First-principles data

FrWCl₆ (C2/c) was studied in r2SCAN+U+rVV10, where its net magnetic moment μ equals 0.00 Bohr magnetons per atom. ZrSn₃O₈ (P2) was studied in r2SCAN meta-GGA, where its net magnetic moment μ equals 0.00 Bohr magnetons per atom. Within r2SCAN+U+rVV10, KAlVBr₆ (P3̄1c) is found to have a net magnetic moment μ of 0.00 Bohr magnetons per atom. Within r2SCAN+U+rVV10, CuSO₄·5H₂O (P1̄) is found to have a net magnetic moment μ of 0.05 Bohr magnetons per atom. Within HSEsol, TiV₂NbO₈ (C222) is found to have a net magnetic moment μ of 0.25 Bohr magnetons per atom. Cu₁₂(NO₄)(PO₄)₃ (P3m1) was studied in r2SCANh, where its net magnetic moment μ equals 0.00 Bohr magnetons per atom. Within r2SCAN meta-GGA, TaNbVRh (P4mm) is found to have a net magnetic moment μ of 0.08 Bohr magnetons per atom. Within r2SCAN meta-GGA, Mg₄IrGeB₂ (I4/mcm) is found to have a net magnetic moment μ of 0.00 Bohr magnetons per atom.